C4H16Cl4FeN2 (P2_1/c), at 0.5 gigapascals; r2SCAN+D3(BJ); calculated VBM–CBM gap: 0.9 eV
Rh2Ni(010) surface (Pmmn), 9.2 Å thick; hybrid DFT (HSE06) (remark: doubtful); E_vac − EF: 4.7 eV